Sr2CaPd4Sn3 in P-4m2 was studied in r2SCAN, where its ε′(633 nm) equals -6.4 and its imaginary part of the dielectric function at 633 nm equals 9.2.
HfTiPtSe6 in P3m1 was studied in r2SCAN+D3(BJ), where its lattice parameter a equals 3.675 Å, its c-axis length equals 17.64 Å, its mass per unit volume equals 7.205 g/cm³ and its average nearest-neighbor distance equals 2.576 Å.
Within r2SCAN+rVV10, InY6Si2Se3 in C2/m is found to have an average atomic basin volume of yttrium from Bader analysis of 16.4 Å³, an average atomic basin volume of indium from Bader analysis of 36.9 Å³, an average atomic basin volume of silicon from Bader analysis of 34.6 Å³ and an average atomic basin volume of selenium from Bader analysis of 32.4 Å³.
RaCuCdF7 in P21/c (temperature: 300, mass of: Ra, mass: 137.3) was studied in Boltzmann equation in r2SCAN+U, with Ra's mass set to 137.3 (remark: without scattering by spins), where its average lattice thermal conductivity at 300 K (BTE, r2SCAN+U) with the atomic mass of one element changed equals 0.92 W/mK, its lattice thermal conductivity along the most conductive direction at 300 K from the Boltzmann transport equation (r2SCAN+U, atomic mass of one element changed) equals 0.97 W/mK, its minimum over directions of the lattice thermal conductivity κ_l at 300 K from r2SCAN+U Boltzmann transport with mass substitution on one element equals 0.87 W/mK, its lattice thermal conductivity anisotropy ratio κ_max/κ_min at 300 K (BTE, r2SCAN+U, one element's mass changed) equals 1.11, its average isotopically pure lattice thermal conductivity at 300 K (BTE, r2SCAN+U, atomic mass of one element modified) equals 0.92 W/mK and its κ_lat(300 K) along the a axis from the BTE with r2SCAN+U force constants and mass substitution on one element equals 0.90 W/mK.
The (11-20) surface of Nd3WO6(BO3) in P63 was studied in HSE06, with the vacuum from r2SCAN (remark: 4f levels left out), where its HSE06 ionization potential of the most stable surface equals 6.12 eV.
Within r2SCAN, MnCu3Se4 in P-43m is found to have an rms atomic displacement of copper per Cartesian direction at 298 K of 0.129 Å, an rms atomic displacement of manganese per Cartesian direction at 298 K of 0.103 Å and an rms atomic displacement of selenium per Cartesian direction at 298 K of 0.114 Å.
NiBa2O4 in I4/mmm was studied in r2SCAN, where its DOS within ~0.4 eV of E_F equals 0.925 states/eV per atom.
Ag3FeAs2O8 in C2/m was studied in r2SCAN+U, where its E(VB) − E(VB−1) in the spin channel of the valence-band maximum equals 0.00 eV.